Calculated properties

* NiTiTeO6 [P-31c]: r²SCAN+U TCW -18 K
* NiHf₆As₂ [P6̄2m]: r2SCAN meta-GGA Hf–Ni nearest-neighbor distance 2.55 Å, Hf–As nearest-neighbor distance 2.84 Å
* Zn₃FeSc₄ [P4/mmm]: r2SCAN meta-GGA ΔEf -0.29 eV per atom
* CoNbHfSi₂ [C2/m], Zn_Si (next to 3 Co, 4 Hf, 1 Nb and 1 Si), substituted fraction x = 1/12: r²SCAN+SOC average DOS within approximately ±0.4 eV of the Fermi level 0.567 states/eV per atom
* BiTi₃H [Pm3̄m]: r2SCAN meta-GGA H 1s orbital occupancy per atom 1.2, band center ε_1s − EF of occupied H states -6.78 eV
* MoSeS [P-6m2]: HSE06+SOC undoped Seebeck coefficient at 600 K in the density-of-states scattering model -360 uV/K, undoped Seebeck coefficient at 900 K in the density-of-states scattering model -292 uV/K
* GaTaRh₂ [I4/mmm]: Eliashberg theory (on r²SCAN's linear response, with PBEsol's spin-orbit correction) r2SCAN electronic specific heat coefficient γ, including any spin-orbit correction 3.36 mJ/(mol K²), anisotropic Eliashberg Tc with the r2SCAN functional (incl. SOC correction, if any) 0.0 K, electron-phonon mass enhancement parameter λ 0.26, isotropic Eliashberg Tc (r2SCAN, SOC-corrected where applicable) 0.0 K, electron–phonon coupling constant times mean square phonon energy (r2SCAN, including any spin–orbit correction) 87 meV², electron-phonon-coupling-weighted log-average phonon energy 14.9 meV
* In₀.₆₈₇₅Ga₀.₃₁₂₅As/In₀.₆₈₇₅Al₀.₁₂₅Ga₀.₁₈₇₅As interface, pseudomorphic on In₀.₆₂₅Al₀.₃₇₅As(001): HSE06+SOC conduction band offset Ec(In₀.₆₈₇₅Al₀.₁₂₅Ga₀.₁₈₇₅As) − Ec(In₀.₆₈₇₅Ga₀.₃₁₂₅As) 0.160 eV, valence band offset Ev(In₀.₆₈₇₅Ga₀.₃₁₂₅As) − Ev(In₀.₆₈₇₅Al₀.₁₂₅Ga₀.₁₈₇₅As) 0.0703 eV, computed band gap of In₀.₆₈₇₅Ga₀.₃₁₂₅As 0.464 eV, computed band gap of In₀.₆₈₇₅Al₀.₁₂₅Ga₀.₁₈₇₅As 0.694 eV
* ScSbSe₃ [P2₁/m], Te_Sb, growth conditions giving the lowest defect formation energy: r²SCAN+rVV10 with HSE06 band edges E_f(q = +1, EF = E_VBM) 0.43 eV, E_f(q = 0, EF = E_VBM) 0.66 eV, E_f(q = -1, EF = E_VBM) 0.96 eV
* TaMnCa₂O₆ [P2₁/m]: r²SCAN+U C44 102 GPa, C55 72.6 GPa, C66 88.0 GPa, C15 27.9 GPa, C25 -2.7 GPa, C35 28.1 GPa
* low-temperature Al₁₁Mn₄: r2SCAN meta-GGA 400–700 nm absorption cross section per volume of a sphere in water in the small-particle limit 9.1 μm²/μm³, 700–1350 nm absorption cross section per volume of a sphere in water in the small-particle limit 3.6 μm²/μm³
* body-centered tetragonal indium (110)/titanium dioxide (112) (I4₁/amd) junction: r²SCAN+rVV10 shortest interatomic distance across the interface 2.26 Å, interfacial dipole shift -1.30 eV
* Mg₂Ge₃O₈ [C2/m]: BSE on r²SCAN O K-edge linear dichroism 2.67 Mb, E_CBM − E_peak for the first O K-edge XANES peak (BSE) 0.3 eV
* crystalline Cr₃W on an amorphous alumina substrate, with 7 O/nm² at the interface: r2SCAN meta-GGA (remark: a learned potential made the glass; this method failed its lab check) metal gate effective work function 4.899 eV
* Ca₂BaSb₂ [P3̄m1], 600 K: r²SCAN+rVV10 lattice thermal conductivity κL of an individual 100 nm crystallite along the a axis 1.2 W/(m K), intragrain lattice thermal conductivity along b for a grain size of 100 nm 1.2 W/(m K), lattice thermal conductivity along the c axis within a single 100 nm grain 1.3 W/(m K)
* Ta5WN6 [P-6]: GGA-PBEsol compression modulus 332 GPa
* Zn₄Au₄Ag [I4/m]: r2SCAN meta-GGA main component Vzz of the EFG tensor at Ag -5.19 ×10²¹ V/m², η of the EFG at Ag 0.00, main component Vzz of the EFG tensor at Zn 3.34 ×10²¹ V/m², η of the EFG at Zn 0.64, abs(CQ) for Zn 9.84 MHz, highest nuclear quadrupole resonance frequency of zinc 2.76 MHz
* Ga₂Cu [Fm3̄m]: r2SCAN meta-GGA Fermi-level density of states 0.29 per eV per atom
* Bi₂Au [Fm3̄m]: r²SCAN+rVV10 computed band gap with SOC 0.00 eV
* SnFeMnNb [F4̄3m]: r2SCAN meta-GGA ε2^inter(0.5 eV) 60, ε2^inter(0.75 eV) 42, ε2^inter(1 eV) 39, ε2^inter(1.25 eV) 33, ε2^inter(1.5 eV) 32, ε2^inter(2 eV) 18
* ZnBa₂As₂ [Cmc2₁], 300 K: r²SCAN+rVV10 phonon thermal conductivity 1.6 W/(m K), κ_lat without phonon-isotope scattering 1.6 W/(m K), lattice contribution to the thermal conductivity with 100 nm grains 1.2 W/(m K), lattice heat diffusivity 1.2 mm²/s, CV/V 1.28 MJ/(m³ K), heat-capacity-weighted anharmonic linewidth-to-frequency ratio in percent 1.8
* BaSr2Au4 [Immm]: r2SCAN meta-GGA average volume per atom 29.1 Å³ per atom
* Cd2AuAlS4 [I-42m]: r2SCAN meta-GGA electron density-of-states effective mass 0.18 mₑ, hole density-of-states effective mass 7.26 mₑ, minimum energy separation to the next conduction band for states near the CBM 1.97 eV, lightest principal electron mass 0.18 mₑ, heaviest principal electron mass 0.19 mₑ, magnitude of the exchange splitting of the conduction band edge 0.00 eV
* WLaSr₂O₆ [P1̄]: r²SCAN+U average volume per atom 15.0 Å³ per atom